Simulation summary

Task: estimate the r2SCAN+rVV10 result for RbMnP (P4/nmm).
Answer: E_hull 0.0 meV per atom, atomisation energy per atom 3.27 eV/atom and mass density 3.94 g cm⁻³

Task: estimate the r2SCAN+U result for Ga2MnO8Te (Cmmm, no. 65).
Answer: E_hull 32 meV per atom, mass density 6.10 g cm⁻³ and formation energy with SOC -1.751 eV/atom

Task: estimate the r2SCAN meta-GGA result for K2O12PtU3 (R-3m, no. 166).
Answer: E_hull 73 meV per atom, atomisation energy per atom 5.85 eV/atom, mass density 6.09 g cm⁻³ and formation energy with SOC -2.684 eV/atom

Q: What does r2SCAN+rVV10 give for C6H18Cl2MnN18O4 (P3, no. 143)?
A: The E_hull is 440 meV per atom, the atomisation energy per atom is 4.01 eV/atom and the mass density is 1.94 g cm⁻³.

Q: What does r2SCAN meta-GGA give for BaCeO3 (Imma)?
A: The E_hull is 0.0 meV per atom, the atomisation energy per atom is 6.33 eV/atom and the mass density is 6.30 g cm⁻³.
Experimentally, BaCeO3 (tetragonal perovskite) has a density of 6.363 g/cm³ (theoretical density).

Q: What does r2SCAN+rVV10 give for CdMg2S2Se (Cmc2_1, no. 36)?
A: The E_hull is 59 meV per atom, the atomisation energy per atom is 3.62 eV/atom and the mass density is 3.45 g cm⁻³.

Q: What does r2SCAN+rVV10 give for Cs3LaPu2Te6 (C2/m)?
A: The E_hull is 0.0 meV per atom, the atomisation energy per atom is 3.98 eV/atom, the mass density is 5.97 g cm⁻³ and the formation energy with SOC is -1.545 eV/atom.

Q: What does r2SCAN+rVV10 give for B2Ba3S6 (C2/m, no. 12)?
A: The E_hull is 64 meV per atom, the atomisation energy per atom is 5.05 eV/atom and the mass density is 3.61 g cm⁻³.

Q: What does r2SCAN+U give for CoCrF5 (Immm, no. 71)?
A: The E_hull is 68 meV per atom and the mass density is 3.85 g cm⁻³.

Task: estimate the r2SCAN+rVV10 result for C11H12FIN4O3 (P1, no. 1).
Answer: E_hull 299 meV per atom, atomisation energy per atom 4.73 eV/atom, mass density 2.10 g cm⁻³ and formation energy with SOC -0.259 eV/atom

Q: What does r2SCAN+rVV10 give for LuPSe4 (P-1)?
A: The E_hull is 0.0 meV per atom, the atomisation energy per atom is 4.08 eV/atom and the mass density is 5.50 g cm⁻³.

Q: What does r2SCAN+rVV10 give for C4H10CaN8O6 (P-1, no. 2)?
A: The E_hull is 247 meV per atom, the atomisation energy per atom is 4.48 eV/atom and the mass density is 1.95 g cm⁻³.

Q: What does r2SCAN meta-GGA give for In3Na4NpS8 (R-3m, no. 166)?
A: The E_hull is 35 meV per atom, the atomisation energy per atom is 3.74 eV/atom, the mass density is 4.41 g cm⁻³ and the formation energy with SOC is -1.249 eV/atom.

Task: estimate the r2SCAN+U+rVV10 result for Br6TiU (C2/m, no. 12).
Answer: E_hull 72 meV per atom, mass density 5.07 g cm⁻³ and formation energy with SOC -1.525 eV/atom

Q: What does r2SCAN meta-GGA give for Eu6Mg7H26 (C2/m)?
A: The E_hull is 11 meV per atom, the atomisation energy per atom is 2.66 eV/atom and the mass density is 4.16 g cm⁻³.

Q: What does r2SCAN+U give for CsF6MoV (Imma, no. 74)?
A: The E_hull is 18 meV per atom and the mass density is 4.19 g cm⁻³.